Computed values

| compound | space group | case | experimental value | method | remark | result |
|---|---|---|---|---|---|---|
| NiIr3 | P-6m2 | - | - | r²SCAN | - | optical absorption per unit volume of a small spherical particle in water between 400 and 700 nm 8.6 μm²/μm³; optical absorption per unit volume of a small spherical particle in water between 700 and 1350 nm 2.5 μm²/μm³ |
| HfZr2Ni2Pd2P4 | Pm | - | - | r²SCAN | - | solar absorptance of an opaque sample 49 %; light transmittance τv of a 10 nm layer 23 %; spectral width of the indefinite-permittivity range 0.00 eV; average interband dielectric loss factor ε″ over the 800–2500 nm band 24 |
| La5Ru3Al2 | I213 | - | - | r²SCAN | - | real dielectric function ε1(633 nm) 6.9; dielectric loss factor ε″ at 633 nm wavelength 27 |
| IMo₃S₃ | R3̄ | - | - | r²SCAN | - | mass per unit volume 5.80 g cm⁻³; energy above the lowest-energy combination of other phases 14 meV/atom; cohesive energy per atom 4.59 eV per atom |
| MgS₂Se₂Zn₃ | R3m | - | - | r²SCAN | - | lowest optical-branch frequency at the BZ center (negative for an imaginary mode) 46.04 1/cm; ⟨ε∞⟩ 5.367; long-wavelength refractive index n∞ averaged over polarisation directions 2.317; linear birefringence (e-ray index minus o-ray index) -0.013 |
| Ag₂GeS₂Te | Imm2 | - | - | HSE06 + SOC | - | Sa (undoped, 600 K) -308 μV K⁻¹; Sa (undoped, 900 K) -328 μV K⁻¹; intrinsic Seebeck coefficient along the b axis at 600 K -736 μV K⁻¹; intrinsic Seebeck coefficient along the b axis at 900 K -487 μV K⁻¹; Seebeck coefficient Sc of the undoped material at 600 K -285 μV K⁻¹; Seebeck coefficient Sc of the undoped material at 900 K -78 μV K⁻¹ |
| As₆KRbSi₆ | Cm | - | - | DD-r2SCANH with spin-orbit coupling | - | calculated VBM–CBM gap 1.87 eV |
| lanthanum bismuth nitride (La₂BiN) | P4/nmm | mobile electrons | - | r2SCAN + SOC | The undoped crystal's own electrons and holes change the coefficient by 10 μV/K or more up to 10²⁰ per cm³ at 300 K, up to 10²⁰ at 600 K and up to 10²⁰ at 900 K, and the second set's often at heavier doping and lower temperature too. Those values, of which some even have their sign reversed, hang on the overlap, and on giving electrons and holes the same relaxation time. r2SCAN can close a real gap | S (600 K, doping 1e+18 cm⁻³) -7 μV K⁻¹; S (600 K, doping 1e+19 cm⁻³) -9 μV K⁻¹; S (600 K, doping 1e+20 cm⁻³) -27 μV K⁻¹; S (600 K, doping 1e+21 cm⁻³) -46 μV K⁻¹ |
| intermetallic Pd₆PtZn₂ | P4₂/mnm | - | - | r²SCAN | - | V/N 14.6 Å3/atom |
| α-quartz O₂Si | - | - | band gap 9.0 eV (quartz, approximate) | TM | - | calculated largest eigenvalue gap in the neighborhood of the Fermi level 5.821 eV; calculated energy gap between occupied and unoccupied states 5.821 eV |
| intermetallic Hf₄FeRu₃ | Pmmm | - | - | r²SCAN | - | shortest Hf–Fe distance 2.74 Å; shortest Hf–Ru distance 2.77 Å |
| Pb4SSe2Te | P2/m | +1.6% biaxial strain in the (001) plane, other dimensions held | - | PET-OMat-S (machine-learned potential) | - | lowest optical-branch frequency at the BZ center (negative for an imaginary mode) -61.72 1/cm |